Computed values

Q: What does r²SCAN give for MgTi2Se4 [#12]?
A: The μ0M is 0.16 T and the spin polarisation P(EF) is 100 %.

Task: estimate the r2SCAN+DMFT at 600 K with a fixed double counting result for Sc3Zr2Co4Pd6Al5 [#119] (double counting: fixed, bands: r2scan, kelvin: 600).
Answer: smaller of the magnetic-ion shares of the valence and conduction band edge states in DMFT, taken as 0 when no gap exists or a wide band sets it 0.00 %

Q: What does GGA-PBEsol give for BaCaTa2O6 [P4/mmm]?
A: The density of states within about 0.2 eV of the Fermi energy is 0.239 states/eV per atom.

Task: estimate the N12-SX result for MgLa2 [Cmcm].
Answer: density of states within about 0.2 eV of the Fermi energy 0.932 states/eV per atom

Q: What does r²SCAN give for La2NiGa10 [I4/mmm]?
A: The wavelength of the reflectance dip is 440 nm and the reflectivity at the dip wavelength is 58 %.

Q: What does r²SCAN give for Cs2Pa3ReO12 [#166]?
A: The heat of formation is -3.0 eV atom⁻¹.

Q: What does r2SCAN+rVV10 give for Rb2GaAlS4 [Fddd]?
A: The heat of formation is -1.4 eV atom⁻¹.

Task: estimate the r²SCAN result for RbO3 [P21/c].
Answer: 46 component of the elastic stiffness tensor in Voigt notation 0.0 GPa

Task: estimate the r²SCAN result for Sc3CoIr2 [Cmmm].
Answer: scandium 3d occupation number per atom 1.9, occupied Sc 3d band center relative to the Fermi level -2.44 eV, cobalt 3d occupation number per atom 7.9, occupied Co 3d band center relative to the Fermi level -1.74 eV, iridium 5d occupation number per atom 8.1 and occupied Ir 5d band center relative to the Fermi level -2.95 eV

Q: What does r2SCAN shifted to the HSE06 gap give for Ag2BiScS4 [P2/m]?
A: The theoretical E_onset − Eg is 0.92 eV, the absorption threshold for vertical transitions at α = 10 μm⁻¹ is 2.67 eV, the α at 589 nm (direct transitions only) is 0.00 per μm and the theoretical maximum power conversion efficiency of a 0.5 μm thick solar cell from direct absorption is 8.4 %.

Task: estimate the HSE result for RbY2TlSe4 [#187] (+1% equibiaxial strain in (11-20)).
Answer: theoretical lowest direct bandgap 3.313 eV, hole effective mass (harmonic mean over directions) 0.673 m₀, ΔE vs. the undeformed cell 1.394 meV per atom and mean in-plane stress σ∥ (positive = tensile) 0.770 GPa

Task: estimate the r2SCAN+rVV10 result for La4PtTe3 [#65].
Answer: distance between the nearest lanthanum and platinum atoms 2.95 angstrom and distance between the nearest lanthanum and tellurium atoms 3.18 angstrom